Calculated properties

film of cobalt disilicide (111) (Fm3̄m) on Bi₂Te₂S(0001) (R3̄m)
functional: r2SCAN+rVV10
remark: this method failed a lab check: work of separation
work of separation per unit area: 0.408 J/m²

CoCuAl2 (space group P4/mmm)
functional: DFT-PBEsol
lowest optical phonon frequency at Γ (imaginary shown as negative): 105.4 cm⁻¹
300 K lattice-scattering resistivity in the basal plane: 11.44 uOhm cm
ρc (phonon-limited, 300 K): 16.96 uOhm cm
e-ph coupling constant: 0.336
mean free path le of conduction electrons at 300 K: 9.083 nm

NaCa₃MgFeSi₄O₁₄ (space group P1, triclinic)
functional: r2SCAN+U
dNN(Si–O): 1.59 Å
dNN(Fe–O): 1.85 Å
dNN(Mg–O): 1.92 Å
dNN(Ca–O): 2.31 Å
dNN(Na–O): 2.43 Å

α-Al₂O₃, fluorine–zirconium complex (F_O–Zr_Al)
functional: DFT-HSE06
pair binding energy (isolated defects minus complex) for Fermi level at the valence band maximum: -0.50 eV
pair binding energy (isolated defects minus complex) for Fermi level in the middle of the gap: -0.50 eV
pair binding energy (isolated defects minus complex) for neutral pair from neutral constituents: 1.75 eV

SrGa₂S₄ (space group Cccm, orthorhombic), mobile electrons
functional: HSE06 with spin–orbit coupling
Seebeck coefficient at 900 K and a carrier concentration of 1e+18 cm⁻³: -606 uV/K
Seebeck coefficient at 900 K and a carrier concentration of 1e+19 cm⁻³: -410 uV/K
Seebeck coefficient at 900 K and a carrier concentration of 1e+20 cm⁻³: -228 uV/K
Seebeck coefficient at 900 K and a carrier concentration of 1e+21 cm⁻³: -85 uV/K

La₂Pd₅ (space group Cccm, orthorhombic)
functional: DFT-r2SCAN
formation energy from the elements: -0.8 eV/atom

LiGeBiSe₃ (space group P3m1, trigonal), P3m1 order with 50% unlike pairs
functional: DFT-HSE06
density ρ: 6.091 g/cm^3
mean nearest-neighbor separation: 2.734 Å
a-axis lattice constant: 8.078 Å
lattice parameter c: 10.14 Å

Ta8Si (space group I4/mmm)
functional: PET-OMat-S (machine-learned potential)
cell volume per atom: 18 Å3/atom

Ba₂GaSbO₆ (space group Fm3̄m, cubic)
functional: DFT-r2SCAN
maximum phonon frequency: 720 cm⁻¹
mean vibrational frequency: 301 cm⁻¹
Debye temperature from the mean phonon frequency: 578 K
maximum phonon gap: 67 cm⁻¹
ZPE: 56.0 meV atom⁻¹
specific heat at constant volume at 298 K: 0.364 J/(g K)

ZnTe, +3.38% shear strain between [110] and [001]
functional: PBEsol+D3(BJ)
orientationally averaged effective hole mass (harmonic average): 0.204 m_e
energy relative to the unstrained structure: 3.227 meV atom⁻¹
stress in shear: 1.142 GPa
expt.: unstrained ZnTe (zincblende, F-43m): hole mass 0.65 m_e (300 K)

Ba₃Ho₄O₉ (space group R32, rhombohedral)
functional: DFT-r2SCAN
in-plane electron effective mass m*ab: 1.1 m_e
electron effective mass me* along the c direction: 0.59 m_e

amorphous Mg58Al34Si8 oxide
functional: DFT-r2SCAN
remark: a learned potential made the glass
formation energy E_f: -2.938 eV/atom

CuAl₃Se₅ (space group P1, triclinic)
functional: DFT-r2SCAN
elastic stiffness constant C24: 8.7 GPa
elastic stiffness constant C25: -0.6 GPa
elastic stiffness constant C26: 0.2 GPa
elastic stiffness constant C34: -9.6 GPa
elastic stiffness constant C35: 0.8 GPa
elastic stiffness constant C36: 0.3 GPa

LaYCoCu (space group Amm2, orthorhombic)
functional: DFT-r2SCAN
plasma frequency ωp: 3.36 eV
rms electron group velocity at EF: 4.09 ×10⁵ m/s
ρ·λ: 18.9 ×10⁻¹⁶ Ω m²
minimum plasma frequency: 2.45 eV
maximum plasma frequency: 3.94 eV
ρλ product along the best axis: 13.8 ×10⁻¹⁶ Ω m²

Ba₂Ag₂S₃ (space group C2/m, monoclinic)
functional: r2SCAN+rVV10
elastic stiffness constant C46: 2.4 GPa

Ba₈PdAu₄ (space group R3̄m, rhombohedral)
functional: DFT-r2SCAN
partial DOS of Ba 5d states at EF per eV and Ba atom: 0.71
partial DOS of Pd 4d states at EF per eV and Pd atom: 0.042
partial DOS of Au 5d states at EF per eV and Au atom: 0.017